rhombohedral ZnSrAsI (R-3m) was studied in r2SCAN + spin-orbit coupling, where its valence spin splitting equals 0.00 meV, its valence spin splitting coefficient α equals 0.00 eV Å, its conduction spin splitting equals 0.00 meV and its conduction spin splitting coefficient α equals 0.00 eV Å. Within r2SCAN + spin-orbit coupling, MgPoO3 (Pnma) is found to have a valence spin splitting of 0.00 meV, a valence spin splitting coefficient α of 0.00 eV Å, a conduction spin splitting of 0.00 meV and a conduction spin splitting coefficient α of 0.00 eV Å. Within r2SCAN + spin-orbit coupling, triclinic C20H16N6O8S2 (P-1) is found to have a valence spin splitting of 0.00 meV, a valence spin splitting coefficient α of 0.00 eV Å, a conduction spin splitting of 0.00 meV and a conduction spin splitting coefficient α of 0.00 eV Å. Within r2SCAN + spin-orbit coupling, cubic Ca6Si2O (Fm-3m) is found to have a valence spin splitting of 0.00 meV, a valence spin splitting coefficient α of 0.00 eV Å, a conduction spin splitting of 0.00 meV and a conduction spin splitting coefficient α of 0.00 eV Å.